Within PBEsol, V6Mo in R-3, No. 148 is found to have a resistivity at 300 K of 26.2 μΩ cm.
Within r²SCAN, Ti2MoZn in Fm-3m, No. 225 is found to have a resistivity at 300 K of 36.7 μΩ cm.
Ni3S2 in R32 was studied in r²SCAN, where its resistivity at 300 K equals 18.0 μΩ cm.
Within PBEsol, tetragonal molybdenum digermanide is found to have a resistivity at 300 K of 32.0 μΩ cm. In experiments on MoGe2 (phase not stated), the resistivity is 153 μΩ cm.